At the OFR2 level, tetragonal Hf₂CrIr (space group #123) shows a volume of the conventional unit cell (Z = 1) of 66.18 Å³.
At the DFT (r2SCAN) level, orthorhombic Pt₁₁Ge₆ (space group #38) shows a conventional cell volume of 546.0 Å³ and a number of formula units Z of 2.
According to MEAM (force field), orthorhombic MnFeCoNi (space group #25) has a unit cell volume of 45.97 Å³, a number of formula units Z of 1 and a volume per atom of 11.49 Å³.
At the MACE-MPA-0 (machine-learned potential) level, tetragonal MnFe₃In₄ (space group #123) shows a volume of the conventional unit cell of 134.4 Å³, a number of formula units Z of 1 and a volume per atom of 16.80 Å³.
According to DFT (PBE), trigonal Cu₂InScO₄ (space group #149) has a cell volume V (24 atoms) of 326.1 Å³.
At the DFT (PBEsol) level, rhombohedral Sr₂STe (space group #166) shows a unit-cell volume (hexagonal axes) of 372.2 Å³ and a number of formula units Z of 3.
According to AM05, HfMnIr2 (space group Fm-3m) has a unit-cell volume of 245.4 Å³ and a number of atoms in the cell of 16.
At the r²SCAN+D3(BJ) level, trigonal MgSnBr₆ (space group #149) shows a volume of the unit cell of 222.0 Å³ and a number of formula units Z of 1.